Computed values

Task: estimate the DFT-PBE result for NaBa6Sc (space group P-6m2).
Answer: unit cell volume 424.4 Å³ and number of atoms in the cell 8